## K2OsO3 (P63/m)
r2SCAN results
nearest neighbours (Os–O): 1.78 Å
nearest neighbours (K–O): 2.70 Å